DFT results

crystal  theory  lowest ω_opt(Γ) (< 0 if imaginary) [cm-1]
D022 Ni3W  HSE06 hybrid DFT  176.5